Simulation summary

compound, space group, system, method, remark, result
"glassy SiO2-La2O3-B2O3 (15 mol% La2O3 and 10 mol% B2O3, balance SiO2)", -, -, r2SCAN+rVV10, a learned potential made the glass, "constant-volume specific heat (harmonic approximation, 100 K) 0.226 J g⁻¹ K⁻¹; constant-volume specific heat (harmonic approximation, 150 K) 0.331 J g⁻¹ K⁻¹; constant-volume specific heat (harmonic approximation, 200 K) 0.416 J g⁻¹ K⁻¹; constant-volume specific heat (harmonic approximation, 250 K) 0.487 J g⁻¹ K⁻¹; constant-volume specific heat (harmonic approximation, 300 K) 0.546 J g⁻¹ K⁻¹; constant-volume specific heat (harmonic approximation, 400 K) 0.635 J g⁻¹ K⁻¹"
CrW2Ta, No. 44, -, DFT-r2SCAN, -, frequency of the lowest Γ-point optical mode (negative values denote imaginary frequencies) 153.4 cm⁻¹
Fe5Si2B, No. 140, "B–Si exchange defect, charge: 0", DFT-r2SCAN, -, defect formation energy E_form of a closely spaced antisite pair 0.61 eV
AlCuNiMn, No. 216, -, DFT-r2SCAN, -, local magnetic moment on Mn 3.67 μB; local magnetic moment on Ni 0.40 μB; local magnetic moment on Cu 0.06 μB; local magnetic moment on Al -0.06 μB
C4H8N10S8, No. 2, -, rVV10, -, frequency of the lowest Γ-point optical mode (negative values denote imaginary frequencies) 33.55 cm⁻¹
WIrAu2Se6, No. 11, -, r2SCAN+rVV10, -, average volume per atom 21.8 Å^3/atom
CuMgP, No. 62, -, DFT-HSE06, -, calculated electronic band gap 0.49 eV
RhMnZr2, No. 123, -, DFT-r2SCAN, -, local magnetic moment on Zr -0.41 μB; local magnetic moment on Mn 3.18 μB; local magnetic moment on Rh 0.31 μB
CsNi2Se3, P-3m1, -, r2SCAN+rVV10, -, distance to the convex hull 14 meV per atom; cohesive energy Ec 3.78 eV/atom; crystallographic density Dx 5.33 g/cm³
ScTiIn, Cmcm, -, DFT-r2SCAN, -, average Bader volume of Sc 13.4 Å3; average Bader volume of Ti 17.5 Å3; average Bader volume of In 31.7 Å3
GaIn12Mg7, No. 148, -, DFT-r2SCAN, -, D(EF) 0.42 per eV per atom
Li2Mg2P3O9N, P213, "S on O's site, site 12b at 0.01 0.89 0.21, in equilibrium with the phases into which the crystal would decompose", r2SCAN with HSE06 band edges, further charges may be stable, energy of formation for net charge +1 with the electron chemical potential at the VBM -0.87 eV; energy of formation for net charge 0 with the electron chemical potential at the VBM 0.77 eV
Tl3BiPu2S6, C2/m, -, r2SCAN+rVV10, -, spacing between the uppermost valence band and the next one of like spin 0.00 eV
B6As, R-3m, "B vacancy, site 18h at 0.1 0.9 0.38, in the growth that favours it most", r2SCAN with HSE06 band edges, further charges may be stable, defect formation energy with EF halfway between the VBM and CBM 4.75 eV
RbVO8I2, No. 2, at 300 K, DFT-r2SCAN, -, median vg of heat-carrying phonons along the κ_max direction 1.3 km/s; median relaxation time τ of the heat carriers in the direction of maximum thermal conductivity 3.6 ps
crystalline Cu on amorphous HfO2, -, -, DFT-r2SCAN, a learned potential made the glass, vacuum WF of the gate electrode with the dielectric removed 4.941 eV; work per unit area to separate the interface without relaxation 0.620 J m⁻²
Ti6Pd5Al, Immm, -, DFT-r2SCAN, -, modulus of rigidity 51.6 GPa; modulus of elasticity in tension 139 GPa; ν 0.35; crystallographic density Dx 7.54 g/cm³; bulk modulus under hydrostatic loading 154 GPa; universal anisotropic index 2.3
FeScC2, No. 129, -, WC, -, magnetic moment per atom 0.22 μB/atom
AlGa2Sb3, No. 119, holes, HSE06 with spin–orbit coupling, -, maximum power factor per unit relaxation time (PF/τ) for Seebeck magnitudes ≥ 100 μV/K at 600 K 14 ×10¹⁰ W/(m K² s); maximum power factor per unit relaxation time (PF/τ) for Seebeck magnitudes ≥ 100 μV/K at 900 K 31 ×10¹⁰ W/(m K² s)
Cr2PO4Br, No. 14, -, r2SCAN+U, without LO-TO splitting, highest phonon wavenumber at q = 0 (without LO–TO splitting) 1221 cm⁻¹
In2PbS4, No. 62, -, r2SCAN+rVV10, -, "κph,a (300 K, r2SCAN BTE) 0.61 W/(m·K); r2SCAN lattice thermal conductivity κL in the b direction at 300 K from the phonon Boltzmann equation 1.07 W/(m·K); κL along c at 300 K (r2SCAN-BTE) 0.61 W/(m·K); phonon MFP at 50% of cumulative κL at 300 K from the Boltzmann transport equation with r2SCAN 3.1 nm; isotopically pure average lattice thermal conductivity at 300 K (r2SCAN, BTE) 0.76 W/(m·K); Γ_4ph/Γ_total of heat-carrying phonons at 300 K (r2SCAN, BTE) 19.7 %"
ZnBeTe2, P-4m2, -, r2SCAN+rVV10, -, principal component of the electric field gradient at the zinc site -1.15 ×10²¹ V/m²; EFG asymmetry parameter η at the Zn site 0.00; size of the Zn NMR quadrupolar coupling CQ 3.40 MHz; highest ν_NQR(Zn) 1.02 MHz; principal component of the electric field gradient at the beryllium site 0.063 ×10²¹ V/m²; EFG asymmetry parameter η at the Be site 0.00
ilmenite-type CaSnO3 (0001)/SiO2 (101) (P41212), -, -, r2SCAN+rVV10, -, work of separation W_sep 0.51 J m⁻²; shortest interatomic distance across the interface 2.23 angstrom; interfacial dipole energy -2.01 eV
InBi16Gd15O48, No. 146, -, DFT-HSE06, -, calculated electronic band gap 3.75 eV
Al2W3Nb2Ta, No. 5, on the lattice of TaMo2W3Al2, r2SCAN+rVV10, -, electronic density of states near the Fermi level (within about 0.2 eV) 0.901 states/eV per atom
ThNBr, No. 129, -, r2SCAN+rVV10, -, rms thermal displacement of Th atoms parallel to c at 298 K 0.087 angstrom; square root of the mean-square displacement (MSD) of Th along an axis normal to c at 298 K 0.063 angstrom; rms thermal displacement of N atoms parallel to c at 298 K 0.100 angstrom; square root of the mean-square displacement (MSD) of N along an axis normal to c at 298 K 0.069 angstrom; rms thermal displacement of Br atoms parallel to c at 298 K 0.103 angstrom; square root of the mean-square displacement (MSD) of Br along an axis normal to c at 298 K 0.106 angstrom
"glassy Ta2O5-Ga2O3-Nb2O5 (35 mol% Ga2O3 and 13 mol% Nb2O5, balance Ta2O5)", -, -, r2SCAN+rVV10, a learned potential made the glass, "constant-volume specific heat (harmonic approximation, 100 K) 0.153 J g⁻¹ K⁻¹; constant-volume specific heat (harmonic approximation, 150 K) 0.224 J g⁻¹ K⁻¹; constant-volume specific heat (harmonic approximation, 200 K) 0.279 J g⁻¹ K⁻¹; constant-volume specific heat (harmonic approximation, 250 K) 0.320 J g⁻¹ K⁻¹; constant-volume specific heat (harmonic approximation, 300 K) 0.351 J g⁻¹ K⁻¹; constant-volume specific heat (harmonic approximation, 400 K) 0.393 J g⁻¹ K⁻¹"
Nb3V7O20, Cm, -, DFT-r2SCAN, -, average volume per atom 10.5 Å^3/atom
Ta2Ni3Rh, R-3m, -, r2SCAN+rVV10, -, formation energy per atom -0.27 eV/atom
CrHf6Te2, No. 189, -, DFT-r2SCAN, -, average net Bader charge per Hf atom 0.82 e; average net Bader charge per Cr atom -1.53 e; average net Bader charge per Te atom -1.70 e
NiCoB2, No. 38, -, DFT-r2SCAN, -, formation energy per atom -0.25 eV/atom
MgTe, F-43m, -, HSE06+D3, -, magnetic moment per atom 0.00 μB/atom